Simulation summary

| compound | symmetry | theory | remark | result |
|---|---|---|---|---|
| ZrAg3 | P4/nmm | PBEsol | - | electronic density of states near the Fermi level (within about 0.2 eV) 0.472 states/eV per atom |
| Ta2NbMoS8 | Pmm2 | r²SCAN+rVV10 | metallic, and in good metals electrons carry most of the heat | B/G ratio 1.75; longitudinal sound velocity 4.08 km s⁻¹; shear wave velocity 2.32 km s⁻¹; Debye sound velocity vD 2.58 km s⁻¹; characteristic Debye temperature Θ 286 K; theoretical minimum κL 0.67 W/m-K |
| Ca2NiIrO6 (10-1) surface | P2_1/c | r2SCAN | may be polar | γ_surf 1.4 J m-2 |
| Y3SiO | Pnma | r2SCAN | metallic, and in good metals electrons carry most of the heat | B/G ratio 1.57; longitudinal sound velocity 5.74 km s⁻¹; shear wave velocity 3.37 km s⁻¹; Debye sound velocity vD 3.73 km s⁻¹; characteristic Debye temperature Θ 404 K; theoretical minimum κL 0.92 W/m-K |